Task: estimate the rev-vdW-DF2 result for PbSnSSe (space group R3m).
Answer: unit-cell volume (hexagonal axes, 24 atoms) 668.0 Å³ and volume per atom 27.83 Å³